Computed values

Calculations on Ba2CrTaO6 (No. 194) (at 300 K) with r2SCAN+U yield a phonon thermal conductivity along the a axis of 5.9 W/m·K, a lattice thermal conductivity κ_l in the b direction of 5.9 W/m·K and a c-axis lattice thermal conductivity of 5.5 W/m·K.

With DFT-r2SCAN, we obtain for Dy2TiO5 (No. 62) (at 600 K) a lattice thermal conductivity of 3.9 W/m·K, a lattice thermal conductivity without isotope scattering of 3.9 W/m·K, a lattice thermal conductivity at a grain size of 100 nm of 2.9 W/m·K, a thermal diffusivity of the lattice of 1.4 mm²/s, a ρc_v of 2.88 MJ/(m³ K) and a heat-capacity-weighted anharmonic linewidth-to-frequency ratio in percent of 4.6.